First-principles data

* YAuSe2 in Pmn21: r2SCAN+rVV10 root-mean-square displacement of Y along one axis at 0 K 0.046 Å, root-mean-square displacement of Au along one axis at 0 K 0.047 Å, root-mean-square displacement of Se along one axis at 0 K 0.044 Å
* potassium strontium zinc oxide K2SrZn2O4 in C2/m: r2SCAN meta-GGA root-mean-square displacement of K along one axis at 0 K 0.061 Å, root-mean-square displacement of Sr along one axis at 0 K 0.040 Å, root-mean-square displacement of Zn along one axis at 0 K 0.046 Å, root-mean-square displacement of O along one axis at 0 K 0.061 Å
* K2B12H12 in Fm-3: r2SCAN meta-GGA root-mean-square displacement of K along one axis at 0 K 0.072 Å, root-mean-square displacement of B along one axis at 0 K 0.068 Å, root-mean-square displacement of H along one axis at 0 K 0.140 Å
* alpha-V2CoO6: r2SCAN+U root-mean-square displacement of Co along one axis at 0 K 0.045 Å, root-mean-square displacement of V along one axis at 0 K 0.038 Å, root-mean-square displacement of O along one axis at 0 K 0.059 Å
* magnesium vanadium oxide MgV4O9 in P4/n: r2SCAN+U root-mean-square displacement of Mg along one axis at 0 K 0.063 Å, root-mean-square displacement of V along one axis at 0 K 0.038 Å, root-mean-square displacement of O along one axis at 0 K 0.060 Å
* ZnGeF6 in R-3: r2SCAN meta-GGA root-mean-square displacement of Zn along one axis at 0 K 0.043 Å, root-mean-square displacement of Ge along one axis at 0 K 0.036 Å, root-mean-square displacement of F along one axis at 0 K 0.062 Å
* rock-salt MnN in Fm-3m: r2SCAN meta-GGA root-mean-square displacement of Mn along one axis at 0 K 0.039 Å, root-mean-square displacement of N along one axis at 0 K 0.056 Å
* BSe in R-3m: r2SCAN+rVV10 root-mean-square displacement of B along one axis at 0 K 0.055 Å, root-mean-square displacement of Se along one axis at 0 K 0.037 Å